Simulation summary

PBE run on CeTa2B6 in Immm finished: cell volume = 200.0 Å³, number of atoms in the cell = 18
PBEsol run on Ir2AgZn5 in I4/mmm finished: unit cell volume = 220.7 Å³, number of formula units Z = 2, volume per atom = 13.79 Å³
SCAN run on NbVSi in P4/nmm finished: unit cell volume (6 atoms) = 88.02 Å³
PET-OMAD-S (machine-learned potential) run on In8P7As in Cm finished: volume of the unit cell = 827.3 Å³, number of formula units Z = 2, volume per atom = 25.85 Å³
r2SCAN run on Co3S8 in R-3 finished: cell volume (hexagonal axes) = 494.7 Å³, number of formula units Z = 3
r2SCAN run on MgCo2Ge2 in I4/mmm finished: volume of the unit cell = 147.0 Å³, number of atoms in the cell = 10
PET-OMat-S (machine-learned potential) run on Sn3Si3CGe5 in P3m1 finished: conventional cell volume (Z = 1) = 281.9 Å³
r²SCAN+rVV10 run on MoSi2-type Ti2Pd in I4/mmm finished: volume of the conventional unit cell (Z = 2) = 94.94 Å³, volume per atom = 15.82 Å³